Calculated properties

According to DFT-PBEsol, HgIn (space group R-3m) has a formation energy of -0.04 eV per atom.
At the r2SCAN+U level, iron(II) oxide (space group #15) shows a formation energy of -1.43 eV per atom. In experiments on FeO (NaCl type, Fm-3m), the formation enthalpy is -266 kJ/mol.